Q: What does r²SCAN give for Cs4CdGe2O7 (P-1)?
A: The field gradient Vzz (Cd) is 31.5 ×10²¹ V/m², the field gradient's asymmetry (Cd) is 0.31, the field gradient Vzz (Ge) is -9.52 ×10²¹ V/m², the field gradient's asymmetry (Ge) is 0.72, the quadrupole coupling size (Ge) is 45.1 MHz and the highest NQR line (Ge) is 7.19 MHz.